First-principles data

formula	symmetry	method	remark	result
Bi₂OSe₂	Cmc2₁	r2SCAN+SOC	The undoped crystal's own electrons and holes change the coefficient by 10 μV/K or more up to 10¹⁸ per cm³ at 600 K and up to 10¹⁹ at 900 K, and the second set's often at heavier doping and lower temperature too. Those values, of which some even have their sign reversed, hang on the gap, and on giving electrons and holes the same relaxation time. r2SCAN usually makes a gap too narrow. HSE06 gives these bands a gap of 0.79 eV	c-axis electrical conductivity per relaxation time σ/τ of the undoped material at 300 K 9.3e-06 ×10¹⁸ per Ω m s; c-axis electrical conductivity per relaxation time σ/τ of the undoped material at 600 K 0.0088 ×10¹⁸ per Ω m s; c-axis electrical conductivity per relaxation time σ/τ of the undoped material at 900 K 0.11 ×10¹⁸ per Ω m s
Ag2CdSnS4	Pc	r2SCAN+SOC	The undoped crystal's own electrons and holes change the coefficient by 10 μV/K or more up to 10¹⁸ per cm³ at 900 K, and the second set's often at heavier doping and lower temperature too. Those values hang on the gap, and on giving electrons and holes the same relaxation time. r2SCAN usually makes a gap too narrow. HSE06 gives these bands a gap of 1.59 eV	intrinsic electrical conductivity divided by the relaxation time at 600 K 0.00073 ×10¹⁸ per Ω m s; intrinsic electrical conductivity divided by the relaxation time at 900 K 0.027 ×10¹⁸ per Ω m s
ScPdF₆	P1̄	r2SCAN	-	per-atom electron population of the occupied Pd(4d) states 7.8; occupied Pd 4d band center relative to the valence band maximum -3.00 eV; per-atom electron population of the occupied Sc(3d) states 1.0; occupied Sc 3d band center relative to the valence band maximum -4.22 eV; per-atom electron population of the occupied F(2p) states 5.6; occupied F 2p band center relative to the valence band maximum -3.76 eV
CoNiCsCl₆	P312	r2SCAN+U+rVV10	-	Nv at 300 K 4.8e+20 cm⁻³; energy separation to the next valence band of the same spin 0.00 eV; energy offset to the valence-band maximum of the other spin channel 0.27 eV